r2SCAN meta-GGA run on monoclinic KBiW2O8 (potassium bismuth tungstate) in C2/c, monoclinic finished: magnetic moment per formula unit = 0.00 μB
r²SCAN+rVV10 run on K4PuO4 in P-1 finished: magnetic moment = 0.00 μB per formula unit
r2SCAN meta-GGA run on hexagonal Ca2SSe in P6_3/mmc, hexagonal finished: M_tot = 0.00 μB per formula unit
r2SCAN meta-GGA run on cubic zirconium platinum germanide ZrPtGe in F-43m, cubic finished: total spin moment per formula unit = 0.00 μB